Cu/Si(001) was studied in r2SCAN with HSE06 band edges, where its electron barrier height equals 0.50 eV and its hole barrier height equals 0.62 eV. Experiment gives Cu on Si a Schottky barrier for electrons of 0.69 eV (single crystal, (111) face, n-type, chemically prepared surface with residual oxide, after aging, capacitance-voltage) and a Schottky barrier for holes of 0.46 eV (p-type, etched surface).

Fr3PuF7 (Cm) was studied in DFT (r2SCAN), where its Pu spin moment magnitude (with SOC) equals 3.35 Bohr magnetons and its total spin moment (SOC included) equals 3.83 μB per formula unit.

Within r2SCAN with HSE06 band edges, Ta3Sn/AlGaN2(10-10) (remark: this method failed its lab check) is found to have an electron barrier height of 1.86 eV and a hole barrier height of 2.32 eV.

The complex formed by a native C interstitial and a Ti dopant on a Si site in 4H-carborundum was studied in hybrid DFT (HSE06), where its metastable (2+/1+) charge transition level above the VBM equals 1.02 eV, its metastable (2+/1+) charge transition level below the CBM equals 2.12 eV, its metastable (1+/0) charge transition level above the VBM equals 1.00 eV and its metastable (1+/0) charge transition level below the CBM equals 2.14 eV.